Calculated properties

crystal & symmetry & functional & result \\
\hline
Pt3NiAl4 & R3 & GGA-PBEsol & conventional cell volume (hexagonal axes, Z = 3) 333.5 Å³ \\
AlAsO4 & Cmcm & HSE & volume of the unit cell (Z = 4) 252.7 Å³ \\
erlichmanite (OsS2) & - & r²SCAN & cell volume 179.8 Å³; number of atoms in the cell 12 \\
YCuZn4 & R3m & WC & volume of the conventional unit cell (hexagonal axes) 287.1 Å³; number of atoms in the cell 18 \\
ReMoO6 & P6/mmm & GGA-PBE & unit-cell volume (Z = 3) 359.5 Å³ \\
CaIrCoSi2 & I-4m2 & HSE & conventional cell volume (Z = 2) 157.2 Å³ \\
Pb4GeSn3 & P2 & GGA-PBEsol & unit cell volume (8 atoms) 290.8 Å³ \\
TiNiSi2 & P4/nmm & GGA-PBEsol & unit cell volume (Z = 2) 104.1 Å³ \\